crystal & space group & method & remark & p type limit above valence band [eV] \\
\hline
Mg2SiO4 & P-3m1 & r²SCAN with HSE06 band edges & only lower bounds & 1.31 \\